Calculated properties

La3TiP5 (P63/mcm) | r2SCAN meta-GGA | magnitude of CQ(Ti): 16.3 MHz | highest pure quadrupole resonance frequency of titanium: 3.49 MHz
Zr2Mo3Mn (R-3m) | r2SCAN meta-GGA | magnitude of CQ(Mo): 1.98 MHz | highest pure quadrupole resonance frequency of molybdenum: 0.558 MHz | electric field gradient (EFG) Vzz at manganese nuclei: -3.02 ×10²¹ V/m² | ηQ(Mn): 0.00 | magnitude of CQ(Mn): 24.1 MHz | highest pure quadrupole resonance frequency of manganese: 7.24 MHz
IrSI (Pmmn) | r²SCAN+rVV10 | magnitude of CQ(I): 957 MHz | highest pure quadrupole resonance frequency of iodine: 287 MHz
VCrP4 (Cm) | r2SCAN meta-GGA | magnitude of CQ(Cr): 18.6 MHz | highest pure quadrupole resonance frequency of chromium: 9.37 MHz
Sr2InSi2 (Cmmm) | r2SCAN meta-GGA | magnitude of CQ(In): 139 MHz | highest pure quadrupole resonance frequency of indium: 22.0 MHz | electric field gradient (EFG) Vzz at silicon nuclei: -2.43 ×10²¹ V/m² | ηQ(Si): 0.44
Na2Mg2US6 (C2/m) | r2SCAN meta-GGA | magnitude of CQ(Mg): 1.17 MHz | highest pure quadrupole resonance frequency of magnesium: 0.347 MHz | electric field gradient (EFG) Vzz at uranium nuclei: 4.37 ×10²¹ V/m² | ηQ(U): 0.10
CsK3S2 (P-4m2) | r²SCAN+rVV10 | magnitude of CQ(S): 3.00 MHz | highest pure quadrupole resonance frequency of sulfur: 1.73 MHz
CsNaHg2Br6 (R-3) | r²SCAN+rVV10 | magnitude of CQ(Na): 0.118 MHz | highest pure quadrupole resonance frequency of sodium: 0.059 MHz | electric field gradient (EFG) Vzz at bromine nuclei: -16.7 ×10²¹ V/m² | ηQ(Br): 0.32 | magnitude of CQ(Br): 125 MHz | highest pure quadrupole resonance frequency of bromine: 63.5 MHz